DFT (r2SCAN) predicts that La2CaSi6 in #191 has an energy above the convex hull of 51 meV atom⁻¹, an atomization energy per atom of 4.78 eV atom⁻¹, a total DOS at the Fermi energy of 0.59 per eV per atom, a bare electronic specific heat coefficient γ of 12.42 mJ/(mol K²) and a density of 4.21 g cm⁻³.
r2SCAN+U predicts that ReFeBa2O6 in #139 has an energy above the convex hull of 0.0 meV atom⁻¹, a total DOS at the Fermi energy of 0.28 per eV per atom, a bare electronic specific heat coefficient γ of 6.6 mJ/(mol K²), a density of 7.59 g cm⁻³ and a formation enthalpy with spin-orbit coupling of -2.485 eV atom⁻¹. Experiment gives ReFeBa2O6 (cubic double perovskite, Fm-3m) a Sommerfeld coefficient of 23.1 mJ/(mol K²) (polycrystal).
r2SCAN+rVV10 predicts that YLaC in #156 has an energy above the convex hull of 46 meV atom⁻¹, an atomization energy per atom of 5.71 eV atom⁻¹, a total DOS at the Fermi energy of 0.69 per eV per atom, a bare electronic specific heat coefficient γ of 4.86 mJ/(mol K²) and a density of 5.25 g cm⁻³.
DFT (r2SCAN) gives MgCrIr2 in P4/mmm an energy above the convex hull of 10 meV atom⁻¹, an atomization energy per atom of 5.18 eV atom⁻¹, a total DOS at the Fermi energy of 0.26 per eV per atom, a bare electronic specific heat coefficient γ of 2.44 mJ/(mol K²), a density of 13.5 g cm⁻³ and a formation enthalpy with spin-orbit coupling of -0.300 eV atom⁻¹.
DFT (r2SCAN) predicts that Zr9Mo4Co in P63/mmc has an energy above the convex hull of 6 meV atom⁻¹, an atomization energy per atom of 5.70 eV atom⁻¹, a total DOS at the Fermi energy of 0.91 per eV per atom, a bare electronic specific heat coefficient γ of 30.0 mJ/(mol K²) and a density of 7.46 g cm⁻³.
r2SCAN+rVV10 gives MnSrC in #129 an energy above the convex hull of 47 meV atom⁻¹, an atomization energy per atom of 4.44 eV atom⁻¹, a total DOS at the Fermi energy of 0.24 per eV per atom, a bare electronic specific heat coefficient γ of 1.68 mJ/(mol K²) and a density of 4.70 g cm⁻³.
DFT (r2SCAN) predicts that CoRh5Ir4 in P4/mmm has an energy above the convex hull of 30 meV atom⁻¹, an atomization energy per atom of 6.04 eV atom⁻¹, a total DOS at the Fermi energy of 1.07 per eV per atom, a bare electronic specific heat coefficient γ of 25.2 mJ/(mol K²), a density of 16.29 g cm⁻³ and a formation enthalpy with spin-orbit coupling of -0.010 eV atom⁻¹.
DFT (r2SCAN) gives Mo12CoSi3 in Pmmm an energy above the convex hull of 25 meV atom⁻¹, an atomization energy per atom of 5.61 eV atom⁻¹, a total DOS at the Fermi energy of 0.52 per eV per atom, a bare electronic specific heat coefficient γ of 19.7 mJ/(mol K²) and a density of 9.23 g cm⁻³.